r²SCAN+rVV10 run on ZnAg₂GeTe₄ [I4̄, No. 82] finished: bulk modulus K = 49 GPa
HSE run on Ba4Zn2Al [R-3m] finished: bulk modulus K = 15 GPa
r²SCAN run on PrCuAl3 [I4mm] finished: bulk modulus K = 89 GPa
r²SCAN run on Au₂AgO₄ [I4₁/a, No. 88] finished: bulk modulus K = 109 GPa
rev-vdW-DF2 run on ZrTeSe₄ [C2/m, No. 12] finished: bulk modulus K = 31 GPa
r²SCAN+U run on FeZnBa₂O₆ [Fm3̄m, No. 225] finished: bulk modulus K = 125 GPa
SevenNet-l3i5 (machine-learned potential) run on Mg2AgAl [P63/mmc] finished: bulk modulus K = 51 GPa
GGA-PBEsol run on Al₄CdAs₄S [R3m, No. 160] finished: bulk modulus K = 70 GPa
r²SCAN run on NiNb₂ [I4/mcm, No. 140] finished: bulk modulus K = 203 GPa
r²SCAN run on Co6Al5Ge [Cmmm] finished: bulk modulus K = 186 GPa
r²SCAN+U run on Ni₃Zn₃Bi₄O₁₆ [P2₁/c, No. 14] finished: bulk modulus K = 102 GPa
r²SCAN run on NbBi [P4/nmm] finished: bulk modulus K = 49 GPa